First-principles data

We ran r²SCAN on TlCuAsO$_4$ (#15) and found that its elastic constant (C11) is 33.9 GPa, its elastic constant (C12) is 28.6 GPa, its elastic constant (C13) is 6.2 GPa, its elastic constant (C22) is 89.4 GPa, its elastic constant (C23) is 23.8 GPa and its elastic constant (C33) is 34.0 GPa.
We ran r2SCAN + SOC on conduction electrons in BaYAuTeSe$_2$ (#63) (remark: The undoped crystal's own electrons and holes change the coefficient by 10 μV/K or more up to 10¹⁸ per cm³ at 900 K, and the second set's often at heavier doping and lower temperature too. Those values hang on the gap, and on giving electrons and holes the same relaxation time. r2SCAN usually makes a gap too narrow. HSE06 gives these bands a gap of 1.43 eV) and found that its Seebeck coefficient at 900 K (doping 1e+18 per cm³) is -622 μV/K, its Seebeck coefficient at 900 K (doping 1e+19 per cm³) is -462 μV/K, its Seebeck coefficient at 900 K (doping 1e+20 per cm³) is -267 μV/K and its Seebeck coefficient at 900 K (doping 1e+21 per cm³) is -94 μV/K.